Simulation summary

When Cs₃AlO₃ [P2₁/c] is calculated with r²SCAN, the mean Bader basin volume (Cs) is 35.1 Å³, the mean Bader basin volume (Al) is 3.6 Å³ and the mean Bader basin volume (O) is 18.9 Å³.
We ran r²SCAN on Sr2MgGa3Sn4 [P-4m2] and found that its permittivity at 633 nm (ε1) is 7.8 and its permittivity at 633 nm (ε2) is 27.